Formula & Symmetry & Case & Theory & Remark & Result \\
\hline
BaLaAuSe3 & Cmcm & - & r²SCAN+rVV10 & - & hole mass along the a-axis 0.36 m₀; c-axis hole effective mass 1.2 m₀; hole effective mass along the b axis 1.3 m₀ \\
Co3Ni & P63/mmc & - & r2SCAN meta-GGA & - & ρ_calc 9.22 g/cc; cohesive energy Ec 4.73 eV per atom; Fermi-level density of states 0.50 per eV per atom \\
Cd3HgSeTe3 & R3m & - & DFT-LDA & - & softest optical mode frequency at q = 0 (negative if unstable) 20.44 cm^-1 \\
Gd2Co7 & R-3m & - & r2SCAN meta-GGA & - & imaginary dielectric function ε2 (interband only) at 0.5 eV 79; imaginary dielectric function ε2 (interband only) at 0.75 eV 57; imaginary dielectric function ε2 (interband only) at 1 eV 45; imaginary dielectric function ε2 (interband only) at 1.25 eV 34; imaginary dielectric function ε2 (interband only) at 1.5 eV 30; imaginary dielectric function ε2 (interband only) at 2 eV 24 \\
Li2AgSn2 & I41/amd & - & r2SCAN meta-GGA & - & a-axis resistivity at room temperature 14 μΩ cm; electrical resistivity along the c axis at room temperature 22 μΩ cm \\
amorphous La0.61Ti0.39O1.695 & - & - & r²SCAN+rVV10 & a learned potential made the glass & electronic dielectric constant 4.54; static permittivity εs 24.6 \\
In0.5625Ga0.4375As/In0.625Al0.375As on InP(001) & - & - & HSE06+SOC & - & conduction-band offset (second layer minus the first layer) 0.374 eV; valence-band offset (first layer minus the second layer) 0.174 eV; theoretical Eg(first layer) 0.601 eV; theoretical Eg(second layer) 1.15 eV \\
BaMg2Sn2 & P4/nmm & free carriers (electrons) & HSE06+SOC & - & S at carrier concentration 1e+21 cm⁻³ and T = 600 K -2 μV K⁻¹ \\
Mg6Cd2SeS7(11-21) slab & P3m1 & - & r2SCAN meta-GGA & - & surface energy per unit area 0.63 J/m^2 \\
PaSe2BrCl & P-1 & - & r²SCAN+rVV10 & - & magnetisation μ0M 0.077 T \\
Co3RuNi4Si4 & P-1 & -1% (100) biaxial strain & r2SCAN meta-GGA & - & largest Si–ligand distance in the first coordination shell 2.813 Å; relative change in the (100) interplanar spacing 1.009 % \\
Sr3CdPtO6 & R-3c & - & r²SCAN shifted to the HSE06 gap & - & ordinary-ray index of refraction at a wavelength of 589 nm 2.10; index of refraction along c at a wavelength of 589 nm 2.21 \\
Cs3Sm2AcTe6 & C2/m & - & r²SCAN+rVV10 shifted to the HSE06 gap & - & index of refraction at 589 nm for light polarized perpendicular to the ab-plane 2.55; index of refraction along b at a wavelength of 589 nm 2.75; index of refraction for a-polarized light (589 nm) 2.75 \\
Ba3W2O9 & R-3c & point defect V_W & r²SCAN with HSE06 band edges & - & donor ionization energy (+1/0) 3.48 eV; acceptor ionization energy (0/-1) 2.04 eV; (0/-1) charge transition level below the CBM 2.97 eV; (-1/-2) charge transition level above the VBM 2.80 eV; (-1/-2) charge transition level below the CBM 2.21 eV \\
ScZr3Ru4 & Pmm2 & - & r2SCAN meta-GGA & - & average volume per atom 17.6 Å^3/atom \\
InGeTe3 & P-31m & - & r²SCAN+rVV10 & - & bulk modulus B0 27 GPa \\
PbZr4S7 & R-3m & - & r²SCAN+rVV10 & - & E_f -1.62 eV per atom \\
CGe2Si7 & R3m & - & DFT-LDA & - & electronic DOS in a window of about ±0.2 eV centered on the Fermi energy 0.056 states/eV per atom \\
HfCo3B2(0001) slab & P6/mmm & terminated by a half-occupied layer of HfB2 over 3 Co & r2SCAN meta-GGA & - & outward relaxation of surface Hf atoms relative to the slab center -0.08 Å; outward relaxation of surface B atoms relative to the slab center -0.19 Å \\
In0.1875Al0.8125As0.625Sb0.375–InP heterointerface (substrate: InP(001)) & - & - & HSE06+SOC & - & conduction-band offset (second layer minus the first layer) -0.696 eV; valence-band offset (first layer minus the second layer) 0.494 eV; theoretical Eg(first layer) 1.586 eV; theoretical Eg(second layer) 1.384 eV \\
SrHfNiAs2 & I-4m2 & - & vdW-DF-cx & without LO-TO splitting & maximum zone-center phonon frequency (no LO-TO splitting) 243 cm^-1 \\
CaPdSn & P31m & point defect Ag_Pd (next to 6 Ca and 3 Sn), sublattice concentration 1/9 & MACE-MPA-0 (machine-learned potential) & - & substitutional energy 0.91 eV \\
HfZr2Co3Zn3In3 & Imm2 & +1.5% (001) biaxial strain & PET-MAD-S 1.6 (machine-learned potential) & without LO-TO splitting & maximum zone-center phonon frequency (no LO-TO splitting) 227 cm^-1 \\
K2ZrI2Br4 & C2/m & - & r²SCAN+rVV10 shifted to the HSE06 gap & - & n at 589 nm along the indicatrix axis 15° from the crystallographic c axis 2.04; index of refraction along b at a wavelength of 589 nm 2.05; n(589 nm) at 49° from the a axis 2.17 \\
C5H4Br2S4 & P21/c & - & r²SCAN+rVV10 & - & theoretical bandgap 2.42 eV \\
MgCdSc3Ag & I4/mmm & -1% (110) biaxial strain & r²SCAN+SOC & - & theoretical bandgap 0.00 eV \\
SrBaPCl & P3m1 & - & DFT-LDA & - & softest optical mode frequency at q = 0 (negative if unstable) 78.25 cm^-1 \\
C17H13N3O2S & P-1 & - & r²SCAN+rVV10 shifted to the HSE06 gap & - & n(0) 1.85; high-frequency relative permittivity 3.43; refractive index at 589 nm 1.91; optical anisotropy Δn in the long-wavelength limit 0.390; birefringence Δn at 589 nm 0.449; Abbe value 18 \\
GaCl2Br & C2/m & at 4.5 GPa & sX-LDA & - & theoretical smallest direct gap 4.637 eV \\
HfCo4Ge6 & I-42m & uniaxial strain ε = -0.5% along [110] & vdW-DF2 & - & electronic DOS in a window of about ±0.4 eV centered on the Fermi energy 0.524 states/eV per atom \\
Cu3TaTe3Se & R3m & holes & r²SCAN+SOC & The undoped crystal's own electrons and holes change the coefficient by 10 μV/K or more up to 10¹⁸ per cm³ at 900 K, and the second set's often at heavier doping and lower temperature too. Those values hang on the gap, and on giving electrons and holes the same relaxation time. r2SCAN usually makes a gap too narrow. HSE06 gives these bands a gap of 1.60 eV & S at carrier concentration 1e+18 cm⁻³ and T = 900 K 590 μV K⁻¹; S at carrier concentration 1e+19 cm⁻³ and T = 900 K 405 μV K⁻¹; S at carrier concentration 1e+20 cm⁻³ and T = 900 K 234 μV K⁻¹; S at carrier concentration 1e+21 cm⁻³ and T = 900 K 132 μV K⁻¹ \\
Y3InO & Pm-3m & - & DFT (PBEsol) & - & softest optical mode frequency at q = 0 (negative if unstable) 114.6 cm^-1 \\